Computed values

According to PET-OMat-S (machine-learned potential), MoCo<sub>8</sub> (space group I4/mmm) has a G<sub>VRH</sub> of 95.93 GPa, a polycrystalline Young's modulus (Hill) of 243.7 GPa, a second-order elastic constant C<sub>11</sub> of 338.2 GPa, a second-order elastic constant C<sub>12</sub> of 46.80 GPa, a second-order elastic constant C<sub>13</sub> of 141.8 GPa and a second-order elastic constant C<sub>33</sub> of 252.2 GPa.

At the DFT-PBEsol level, ordered Sn<sub>0.5</sub>Ge<sub>0.25</sub>Si<sub>0.25</sub> (space group Cm) shows a lowest Γ-point phonon frequency excluding acoustic modes (imaginary reported as negative) of 38.80 cm^-1, an electron-phonon coupling parameter of 0.708 and an electron mean free path at room temperature of 7.933 nm.

According to r2SCAN+U, TlCoF<sub>3</sub> (space group Pm-3m) has a Tl RMS displacement per axis at 0 K of 0.040 Å, a Co RMS displacement per axis at 0 K of 0.041 Å and a F RMS displacement per axis at 0 K of 0.068 Å.

According to DFT (r2SCAN), Rb<sub>2</sub>Zn<sub>3</sub>ScF<sub>12</sub> (space group R-3m) has an unscreened free-electron (Drude) plasma energy of 1.35 eV, a lowest principal unscreened plasma frequency of 0.09 eV, a first (lowest) plasmon energy of 1.26 eV, a width Δ(ħω) of the transparency band above the plasmon of 6.84 eV, a solar absorptance α<sub>s</sub> (opaque) of 85 % and a visible transmittance T<sub>vis</sub> at a film thickness of 10 nm of 95 %.

At the r2SCAN+rVV10 level, La<sub>4</sub>N<sub>2</sub>S<sub>3</sub> (space group C2/m) (300 K) shows a median mean free path of heat-carrying phonons of 47 nm, a median group velocity of heat-carrying phonons of 2.3 km s⁻¹ and a median τ<sub>ph</sub> (heat carriers) of 19 ps.

According to DFT (r2SCAN), YSc2Ag (space group P4mm) has a plasma frequency of 2.99 eV, a square root of the mean-square Fermi velocity of 3.06 ×10⁵ m/s, a resistivity–mean free path product (ρλ) of 20.9 ×10⁻¹⁶ Ω m², a minimum unscreened plasma frequency of 1.94 eV, a largest intraband plasma frequency of 3.40 eV and a resistivity × MFP along the best axis of 17.1 ×10⁻¹⁶ Ω m².

According to DFT (r2SCAN), NiPtCuGa (space group Pmmm) has an electron–phonon coupling constant λ of 0.16, a share of the total EPC constant due to the three lowest-frequency phonon branches of 45 %, a superconducting transition temperature of 0.00 K, an anisotropic T<sub>c</sub> of 0.00 K, a phonon-enhanced Sommerfeld coefficient of 3.0 mJ/(K² mol of formula units) and a D(E<sub>F</sub>) including both spins of 0.28 per eV per atom.

At the r2SCAN with HSE06 band edges level, a Na vacancy in Na<sub>2</sub>PtSe<sub>2</sub> (space group Cmc2<sub>1</sub>) (4a site (0, 0.33, 0.23), most favorable growth conditions for the defect) (remark: further charges may be stable) shows a defect formation energy E^f for a mid-gap Fermi level of 0.31 eV.

At the r2SCAN+rVV10 level, ordered Rb<sub>0.4</sub>Na<sub>0.6</sub>I (space group C2/m) shows a nearest-neighbour bond length d(Na–I) of 3.06 Å and a nearest-neighbour bond length d(Rb–I) of 3.64 Å.

At the PET-OMat-S (machine-learned potential) level, Hf2ScN (space group P63/mmc) shows a lowest Γ-point phonon frequency excluding acoustic modes (imaginary reported as negative) of 32.52 cm^-1.

According to DFT (r2SCAN), Zr<sub>2</sub>Pt<sub>4</sub>Al<sub>3</sub> (space group Cmce) has a ρλ figure of merit along the worst transport axis of 26.5 ×10⁻¹⁶ Ω m².

According to DFT (r2SCAN), CsCaAsO<sub>4</sub> (space group P2<sub>1</sub>/m) has an n-type DOS effective mass of 0.48 m₀, an effective conduction band density of states (300 K) of 8.2e+18 per cm³, an energy separation to the next conduction band of 1.55 eV, a m<sub>h</sub> of 6.2 m₀, a density-of-states mass m<sub>d</sub>* for holes of 8.6 m₀ and an effective valence band density of states (300 K) of 6.3e+20 per cm³.

According to r2SCAN+rVV10 shifted to the HSE06 gap, BNH2F2 (space group Cmc21) has a refractive index along the a axis at 589 nm of 1.50, a n<sub>b</sub>(589 nm) of 1.48 and a n (E ∥ c, λ = 589 nm) of 1.49.

At the DFT (r2SCAN) level, Ba<sub>2</sub>Zn<sub>2</sub>ClF<sub>7</sub> (space group P2<sub>1</sub>/m) shows an effective mass of electrons of 0.55 m₀.

According to r2SCAN+rVV10, an orthorhombic V<sub>3</sub>B<sub>4</sub>(001)/half-Heusler VFeSb(110) stack (remark: this method failed a lab check: work of separation) has a W<sub>sep</sub> of 4.06 J m⁻².

According to DFT-PBEsol, the (110) face of bialkali antimonide CsK<sub>2</sub>Sb (12.1 Å thick film) has a CBM depth below vacuum of 2.05 eV. In experiments on CsK2Sb (cubic, Fm-3m), the surface electron affinity is 1.1 eV (p-type).